Calculated properties

| Formula | Space group | Case | Theory | Result |
|---|---|---|---|---|
| BNi3YZn | P6/mmm | - | DFT-r2SCAN | shear modulus G 72.8 GPa; Young's modulus (Y) 189 GPa; Poisson's ratio 0.30; ρ 7.43 g/cc; bulk modulus (K) 153 GPa; universal elastic anisotropy (AU) 0.15 |
| Al2Cu2SSe3 | C2 | magnesium dopant on an aluminum site | r2SCAN with HSE06 band edges | (0/-) CTL above the VBM 0.12 eV; (0/-) CTL below the CBM 2.34 eV |
| AlIr2YZr | I-4m2 | -1.2% [001] uniaxial strain | DFT-r2SCAN | mean ε_trans 0.504 % |
| Ce2BiSbSe2 | P-4m2 | - | r2SCAN+rVV10 | shortest Ce–Se distance 3.00 Å; shortest Bi–Sb distance 3.03 Å |